With PBEsol, we obtain for WInO<sub>4</sub> (I4<sub>1</sub>/a, #88) a cell volume of 582.5 Å³ and a number of formula units Z of 8.
With r²SCAN+rVV10, we obtain for Mo<sub>3</sub>WSSe<sub>7</sub> (Pm, #6) a cell volume of 244.1 Å³ and a number of formula units Z of 1.
Calculations on MoPt<sub>4</sub> (I4/mmm, #139) with HSE06 yield a cell volume of 150.4 Å³ and a number of atoms in the cell of 10.
Calculations on KBe<sub>4</sub>Sb<sub>3</sub> (P4/mmm, #123) with MACE-MPA-0 (machine-learned potential) yield a cell volume (8 atoms) of 174.8 Å³.
Calculations on MgAlInHfO6 (R3) with r²SCAN+rVV10 yield a cell volume (hexagonal axes) of 326.9 Å³, a number of formula units Z of 3 and a volume per atom of 10.90 Å³.
With r²SCAN+U+rVV10, we obtain for TlCrGe<sub>2</sub>Cl<sub>8</sub> (P-3, #147) a cell volume (Z = 1) of 298.9 Å³.
With r²SCAN, we obtain for Cu<sub>2</sub>ZnAl<sub>2</sub> (P-3m1, #164) a cell volume of 71.85 Å³ and a number of atoms in the cell of 5.
With PBEsol, we obtain for Zr<sub>3</sub>Si<sub>3</sub>N<sub>8</sub> (Pm, #6) a cell volume of 184.5 Å³ and a number of formula units Z of 1.
With LAK, we obtain for FeAsTe (P2<sub>1</sub>/c, #14) a cell volume (12 atoms) of 226.5 Å³.
With r²SCAN, we obtain for hexagonal Co<sub>3</sub>N a cell volume of 77.36 Å³ and a number of atoms in the cell of 8.
With WC, we obtain for TaRhPtCu (F-43m) a cell volume (Z = 4) of 233.4 Å³ and a volume per atom of 14.59 Å³.
With PBEsol, we obtain for KInH<sub>3</sub> (Pm-3m, #221) a cell volume (Z = 1) of 73.40 Å³.